formula & symmetry & functional & elastic constant (C46) [GPa] \\
\hline
Ca1 Hf1 La2 P4 & P2/m & DFT (r2SCAN) & 17.1 \\